DFT results

crystal; space group; functional; remark; result
La2GeI2; R-3m; r2SCAN+SOC; The undoped crystal's own electrons and holes change the coefficient by 10 μV/K or more up to 10¹⁹ per cm³ at 600 K and up to 10²⁰ at 900 K, and the second set's often at heavier doping and lower temperature too. Those values, of which some even have their sign reversed, hang on the gap, and on giving electrons and holes the same relaxation time. r2SCAN usually makes a gap too narrow. HSE06 gives these bands a gap of 0.60 eV; "undoped Seebeck coefficient at 300 K in the density-of-states scattering model -509 μV K⁻¹; undoped Seebeck coefficient at 600 K in the density-of-states scattering model -455 μV K⁻¹; undoped Seebeck coefficient at 900 K in the density-of-states scattering model -347 μV K⁻¹"
molybdenum ditelluride (MoTe2); P-6m2, hexagonal; r2SCAN+SOC; The undoped crystal's own electrons and holes change the coefficient by 10 μV/K or more up to 10¹⁹ per cm³ at 900 K, and the second set's often at heavier doping and lower temperature too. Those values hang on the gap, and on giving electrons and holes the same relaxation time. r2SCAN usually makes a gap too narrow. HSE06 gives these bands a gap of 1.25 eV; "undoped Seebeck coefficient at 600 K in the density-of-states scattering model 455 μV K⁻¹; undoped Seebeck coefficient at 900 K in the density-of-states scattering model 256 μV K⁻¹"
AgBiP2S6; P-1; r2SCAN+SOC; The undoped crystal's own electrons and holes change the coefficient by 10 μV/K or more up to 10¹⁸ per cm³ at 900 K, and the second set's often at heavier doping and lower temperature too. Those values hang on the gap, and on giving electrons and holes the same relaxation time. r2SCAN usually makes a gap too narrow. HSE06 gives these bands a gap of 1.56 eV; "undoped Seebeck coefficient at 600 K in the density-of-states scattering model -827 μV K⁻¹; undoped Seebeck coefficient at 900 K in the density-of-states scattering model -536 μV K⁻¹"
BiSrS2F; P4/nmm, tetragonal; HSE06+SOC; -; "undoped Seebeck coefficient at 600 K in the density-of-states scattering model -296 μV K⁻¹; undoped Seebeck coefficient at 900 K in the density-of-states scattering model -221 μV K⁻¹"
dysprosium trihydride (DyH3); P-3c1, trigonal; hybrid DFT (HSE06); -; "undoped Seebeck coefficient at 300 K in the density-of-states scattering model 126 μV K⁻¹; undoped Seebeck coefficient at 600 K in the density-of-states scattering model 82 μV K⁻¹; undoped Seebeck coefficient at 900 K in the density-of-states scattering model 65 μV K⁻¹"
ZnCaAsF; P4/nmm, tetragonal; HSE06+SOC; -; undoped Seebeck coefficient at 900 K in the density-of-states scattering model -836 μV K⁻¹
anti-Ruddlesden-Popper Bi2Ba4O; -; r2SCAN+SOC; The undoped crystal's own electrons and holes change the coefficient by 10 μV/K or more up to 10¹⁸ per cm³ at 600 K and up to 10¹⁹ at 900 K, and the second set's often at heavier doping and lower temperature too. Those values hang on the gap, and on giving electrons and holes the same relaxation time. r2SCAN usually makes a gap too narrow. HSE06 gives these bands a gap of 0.48 eV; "undoped Seebeck coefficient at 300 K in the density-of-states scattering model -114 μV K⁻¹; undoped Seebeck coefficient at 600 K in the density-of-states scattering model -85 μV K⁻¹; undoped Seebeck coefficient at 900 K in the density-of-states scattering model -64 μV K⁻¹"
Mo2WSe2S4; P3m1, trigonal; r2SCAN+SOC; The undoped crystal's own electrons and holes change the coefficient by 10 μV/K or more up to 10¹⁹ per cm³ at 900 K, and the second set's often at heavier doping and lower temperature too. Those values hang on the gap, and on giving electrons and holes the same relaxation time. r2SCAN usually makes a gap too narrow. HSE06 gives these bands a gap of 1.08 eV; "undoped Seebeck coefficient at 600 K in the density-of-states scattering model -328 μV K⁻¹; undoped Seebeck coefficient at 900 K in the density-of-states scattering model -256 μV K⁻¹"
AlIrFeHf; F-43m, cubic; r2SCAN+SOC; The undoped crystal's own electrons and holes change the coefficient by 10 μV/K or more up to 10¹⁹ per cm³ at 600 K and up to 10²⁰ at 900 K, and the second set's often at heavier doping and lower temperature too. Those values hang on the gap, and on giving electrons and holes the same relaxation time. HSE06 gives these bands a gap of 1.40 eV; "undoped Seebeck coefficient at 300 K in the density-of-states scattering model 730 μV K⁻¹; undoped Seebeck coefficient at 600 K in the density-of-states scattering model 369 μV K⁻¹; undoped Seebeck coefficient at 900 K in the density-of-states scattering model 247 μV K⁻¹"
trigonal terbium trihydride; -; hybrid DFT (HSE06); -; "undoped Seebeck coefficient at 300 K in the density-of-states scattering model 154 μV K⁻¹; undoped Seebeck coefficient at 600 K in the density-of-states scattering model 95 μV K⁻¹; undoped Seebeck coefficient at 900 K in the density-of-states scattering model 74 μV K⁻¹"
Sn4RuMg; I4/mcm, tetragonal; r2SCAN+SOC; The undoped crystal's own electrons and holes change the coefficient by 10 μV/K or more up to 10²¹ per cm³ at 300 K, up to 10²¹ at 600 K and up to 10²¹ at 900 K, and the second set's often at heavier doping and lower temperature too. Those values, of which some even have their sign reversed, hang on the overlap, and on giving electrons and holes the same relaxation time. HSE06 gives these bands no gap; "undoped Seebeck coefficient at 300 K in the density-of-states scattering model 65 μV K⁻¹; undoped Seebeck coefficient at 600 K in the density-of-states scattering model 83 μV K⁻¹; undoped Seebeck coefficient at 900 K in the density-of-states scattering model 83 μV K⁻¹"
LaCoC2; Cc; r2SCAN+SOC; The undoped crystal's own electrons and holes change the coefficient by 10 μV/K or more up to 10²⁰ per cm³ at 300 K, up to 10²¹ at 600 K and up to 10²¹ at 900 K, and the second set's often at heavier doping and lower temperature too. Those values, of which some even have their sign reversed, hang on the gap, and on giving electrons and holes the same relaxation time. r2SCAN usually makes a gap too narrow. HSE06 gives these bands a gap of 0.31 eV; "undoped Seebeck coefficient at 300 K in the density-of-states scattering model -36 μV K⁻¹; undoped Seebeck coefficient at 600 K in the density-of-states scattering model -5 μV K⁻¹; undoped Seebeck coefficient at 900 K in the density-of-states scattering model -5 μV K⁻¹"